At the r²SCAN+rVV10 level, diphosphorus trisulfide [P2_1/c, #14] shows an energy above hull of 26 meV/atom, a cohesive energy of 3.45 eV/atom and a density of 2.32 g/cm³.
At the DFT-r2SCAN level, Ni2Pt6B [Fm-3m] shows an energy above hull of 97 meV/atom, a cohesive energy of 5.59 eV/atom, a density of 17.05 g/cm³ and a formation energy with spin-orbit coupling of -0.065 eV/atom.